DFT results

Crystal  Symmetry  Functional  Result
PaBr$_3$Cl  Cmcm, orthorhombic  r2SCAN+rVV10  average electron effective mass 40.00 m_e
Ti$_2$FeCo$_3$  R$\bar{3}$m, rhombohedral  DFT (r2SCAN)  average net Bader charge per Ti atom 1.31 e; average net Bader charge per Fe atom -0.40 e; average net Bader charge per Co atom -0.74 e
NaCaMnO$_4$  Cmcm, orthorhombic  r2SCAN+U  maximum spin moment within an atomic sphere 1.51 Bohr magnetons
Lu$_3$SCl$_7$  P3m1, trigonal  r2SCAN+rVV10  nearest-neighbour Lu–S distance 2.56 Å; nearest-neighbour Lu–Cl distance 2.59 Å